Formula & Symmetry & System & Method & Sn isomer shift relative to CaSnO3 or SnO2 [mm/s] & Sn quadrupole splitting [mm/s] & Electric field gradient V_zz at Sn [×10²¹ V/m²] & Asymmetry parameter of the electric field gradient at Sn \\
\hline
SnAu3Y4 & Pmm2 & 119Sn Mössbauer spectrum & r2SCAN & 1.84 & 0.06 & -0.74 & 0.56 \\
SnZn5La6 & Cmmm & 119Sn Mössbauer spectrum & r2SCAN & 1.99 & 0.20 & -2.26 & 0.50 \\
Sn4CuIr & I4/mcm & 119Sn Mössbauer spectrum & r2SCAN & 2.08 & 0.37 & -3.93 & 0.96 \\
KLiSnBr6 & P-31c & 119Sn Mössbauer spectrum & r²SCAN+rVV10 & 1.04 & 0.04 & -0.46 & 0.00 \\